BLYP gives paraelectric SbSI (space group Pnma) (remark: it relaxed far from the starting structure) a unit-cell volume of 676.7 Å³, a number of formula units Z of 4 and a volume per atom of 56.39 Å³.